crystal; symmetry; theory; net magnetic moment per formula unit [μB]
orthorhombic chromium trioxide; Ama2; r²SCAN; 0.00